First-principles data

| Formula | Space group | Functional | Result |
|---|---|---|---|
| UFe₂P₂ | I4/mmm | r2SCAN | plasma frequency 3.52 eV; r.m.s. Fermi speed 3.05 ×10⁵ m/s; figure of merit ρ$_{0λ}$ 13.5 ×10⁻¹⁶ Ω m²; minimum plasma energy ħω_p 3.28 eV; maximum plasma frequency 3.94 eV; product of resistivity and electron mean free path along the most favourable axis 11.2 ×10⁻¹⁶ Ω m² |
| Ba$_8$RhAg$_6$ | R$\bar{3}$, #148 | r2SCAN | plasma frequency 1.84 eV; r.m.s. Fermi speed 2.80 ×10⁵ m/s; figure of merit ρ$_{0λ}$ 43.0 ×10⁻¹⁶ Ω m²; minimum plasma energy ħω_p 1.77 eV; maximum plasma frequency 1.97 eV; product of resistivity and electron mean free path along the most favourable axis 38.4 ×10⁻¹⁶ Ω m² |
| SrGdFe$_4$C$_4$ | P4/mmm, #123 | r2SCAN | plasma frequency 2.54 eV; r.m.s. Fermi speed 2.63 ×10⁵ m/s; figure of merit ρ$_{0λ}$ 21.6 ×10⁻¹⁶ Ω m²; minimum plasma energy ħω_p 1.71 eV; maximum plasma frequency 2.87 eV; product of resistivity and electron mean free path along the most favourable axis 17.3 ×10⁻¹⁶ Ω m² |
| BaIr2Cu | R3m | r2SCAN | plasma frequency 4.35 eV; r.m.s. Fermi speed 5.82 ×10⁵ m/s; figure of merit ρ$_{0λ}$ 18.1 ×10⁻¹⁶ Ω m²; minimum plasma energy ħω_p 1.42 eV; maximum plasma frequency 5.23 eV; product of resistivity and electron mean free path along the most favourable axis 12.5 ×10⁻¹⁶ Ω m² |
| SrMg4In8 | I4/mmm | r2SCAN | plasma frequency 6.05 eV; r.m.s. Fermi speed 9.76 ×10⁵ m/s; figure of merit ρ$_{0λ}$ 13.8 ×10⁻¹⁶ Ω m²; minimum plasma energy ħω_p 6.01 eV; maximum plasma frequency 6.07 eV; product of resistivity and electron mean free path along the most favourable axis 13.3 ×10⁻¹⁶ Ω m² |
| TiIr$_6$Zn$_5$ | Immm, #71 | r2SCAN | plasma frequency 4.99 eV; r.m.s. Fermi speed 6.16 ×10⁵ m/s; figure of merit ρ$_{0λ}$ 13.1 ×10⁻¹⁶ Ω m²; minimum plasma energy ħω_p 4.21 eV; maximum plasma frequency 5.47 eV; product of resistivity and electron mean free path along the most favourable axis 11.6 ×10⁻¹⁶ Ω m² |
| ScRhBi | F$\bar{4}$3m, #216 | r2SCAN | plasma frequency 4.43 eV; r.m.s. Fermi speed 4.38 ×10⁵ m/s; figure of merit ρ$_{0λ}$ 11.7 ×10⁻¹⁶ Ω m² |
| MnZrSe$_4$ | C2/m, #12 | r²SCAN+rVV10 | plasma frequency 1.70 eV; r.m.s. Fermi speed 3.44 ×10⁵ m/s; figure of merit ρ$_{0λ}$ 60.9 ×10⁻¹⁶ Ω m²; minimum plasma energy ħω_p 1.32 eV; maximum plasma frequency 1.88 eV; product of resistivity and electron mean free path along the most favourable axis 51.3 ×10⁻¹⁶ Ω m² |
| CrRh$_6$Al | P4/mmm, #123 | r2SCAN | plasma frequency 4.47 eV; r.m.s. Fermi speed 3.60 ×10⁵ m/s; figure of merit ρ$_{0λ}$ 10.1 ×10⁻¹⁶ Ω m²; minimum plasma energy ħω_p 3.70 eV; maximum plasma frequency 4.81 eV; product of resistivity and electron mean free path along the most favourable axis 9.16 ×10⁻¹⁶ Ω m² |
| Y$_2$Ga$_3$Si$_2$ | C2/m, #12 | r2SCAN | plasma frequency 4.49 eV; r.m.s. Fermi speed 7.71 ×10⁵ m/s; figure of merit ρ$_{0λ}$ 19.6 ×10⁻¹⁶ Ω m²; minimum plasma energy ħω_p 4.17 eV; maximum plasma frequency 4.73 eV; product of resistivity and electron mean free path along the most favourable axis 18.1 ×10⁻¹⁶ Ω m² |
| ScSe | P6$_3$/mmc, #194 | r2SCAN | plasma frequency 2.51 eV; r.m.s. Fermi speed 3.23 ×10⁵ m/s; figure of merit ρ$_{0λ}$ 29.9 ×10⁻¹⁶ Ω m²; minimum plasma energy ħω_p 1.81 eV; maximum plasma frequency 2.80 eV; product of resistivity and electron mean free path along the most favourable axis 25.7 ×10⁻¹⁶ Ω m² |
| LaMgPt | P$\bar{6}$2m, #189 | r2SCAN | plasma frequency 3.21 eV; r.m.s. Fermi speed 3.40 ×10⁵ m/s; figure of merit ρ$_{0λ}$ 17.8 ×10⁻¹⁶ Ω m²; minimum plasma energy ħω_p 2.81 eV; maximum plasma frequency 3.89 eV; product of resistivity and electron mean free path along the most favourable axis 12.2 ×10⁻¹⁶ Ω m² |